DFT results

Au3In4Sn2 in P-3m1 / GGA-PBEsol / volume of the conventional unit cell (Z = 1): 213.9 Å³ / volume per atom: 23.77 Å³
V4SiC2 in Cmcm / GGA-PBEsol / volume of the conventional unit cell (Z = 4): 298.8 Å³
HfNbC in P3m1 / r2SCAN meta-GGA / volume of the conventional unit cell: 45.19 Å³ / number of atoms in the cell: 3
NiMoB2 in P2_1/m / r2SCAN meta-GGA / volume of the conventional unit cell (8 atoms): 73.38 Å³ / volume per atom: 9.173 Å³
strontium tungstate (SrWO4) in Cmcm / GGA-PBE / volume of the conventional unit cell: 418.1 Å³ / number of formula units Z: 4
scheelite-type sodium periodate / GGA-PBE / volume of the conventional unit cell (Z = 4): 363.1 Å³
Ti2TaN3 in P31m / PET-OMAD-S (machine-learned potential) / volume of the conventional unit cell: 146.2 Å³ / number of atoms in the cell: 12 / volume per atom: 12.18 Å³
BiRbS2 in R-3m / r2SCAN+rVV10 / volume of the conventional unit cell (hexagonal axes, 12 atoms): 340.2 Å³ / volume per atom: 28.35 Å³
MoGeSi in Fdd2 / PET-MAD-S 1.6 (machine-learned potential) / volume of the conventional unit cell: 338.6 Å³ / number of formula units Z: 8
ZnP2Cl in P21/c / r2SCAN meta-GGA / volume of the conventional unit cell: 351.5 Å³ / number of formula units Z: 4
ZrSSe in P3m1 / PET-OMat-S+D3(BJ) (machine-learned potential) / volume of the conventional unit cell (Z = 1): 69.50 Å³ / volume per atom: 23.17 Å³
magnesium metasilicate (MgSiO3) in C2/m / MACE-MPA-0 (machine-learned potential) / volume of the conventional unit cell: 208.4 Å³ / number of atoms in the cell: 20
L21 SnMnRu2 / r2SCAN meta-GGA / volume of the conventional unit cell: 239.0 Å³ / number of formula units Z: 4 / volume per atom: 14.94 Å³
Fe2Ho2Mg in P4/mbm / GGA-PBE / volume of the conventional unit cell: 207.2 Å³ / number of atoms in the cell: 10 / volume per atom: 20.72 Å³
InCu2Mg3 in P4/mmm / MS0 / volume of the conventional unit cell: 105.1 Å³ / number of atoms in the cell: 6
MoVCrN3 in P3m1 / GGA-PBEsol (remark: doubtful) / volume of the conventional unit cell (6 atoms): 53.52 Å³
HgCdMgS3 in Cm / DFT-LDA / volume of the conventional unit cell: 280.4 Å³ / number of atoms in the cell: 12
AlIn3P4 in Cm / GFN1-xTB (tight binding) / volume of the conventional unit cell (16 atoms): 401.8 Å³ / volume per atom: 25.12 Å³
Pb7S5Se2 in C2/m / r2SCAN meta-GGA / volume of the conventional unit cell (28 atoms): 768.3 Å³ / volume per atom: 27.44 Å³
SnGe3Te4 in R3m / GGA-PBEsol / volume of the conventional unit cell (hexagonal axes): 664.1 Å³ / number of atoms in the cell: 24
RbHfF5 in Cmce / r2SCAN meta-GGA / volume of the conventional unit cell (Z = 8): 835.5 Å³
ZrTi3C3 in Cmcm / HSE06 hybrid DFT / volume of the conventional unit cell (28 atoms): 338.2 Å³
quartz-type germanium dioxide / PET-MAD-S 1.6 (machine-learned potential) / volume of the conventional unit cell (9 atoms): 123.2 Å³ / volume per atom: 13.69 Å³
Ni3Sm3Sb4 in I-43d / r2SCAN meta-GGA / volume of the conventional unit cell (Z = 4): 874.0 Å³